Calculated properties

- Nb8W (I4/mmm): DFT (r2SCAN) cell volume V (18 atoms) 319.3 Å³
- IrSF (P3m1): r2SCAN+rVV10 cell volume V 45.74 Å³, number of atoms in the cell 3, volume per atom 15.25 Å³
- Ho3Ni6Ga2 (Im-3m): DFT-PBE cell volume V 694.3 Å³, number of formula units Z 4
- Sr2ZnIn2 (C2/m): DFT (r2SCAN) cell volume V 607.2 Å³, number of formula units Z 4, volume per atom 30.36 Å³
- Lu2Se (P63/mmc): DFT-PBEsol cell volume V (Z = 2) 148.4 Å³
- bcc niobium metal: WC cell volume V 35.15 Å³, number of atoms in the cell 2
- In3SbPAs (P3m1): DFT-PBE cell volume V (Z = 1) 184.4 Å³
- rubidium tantalate (Amm2): DFT (LDA) cell volume V 127.1 Å³, number of atoms in the cell 10, volume per atom 12.71 Å³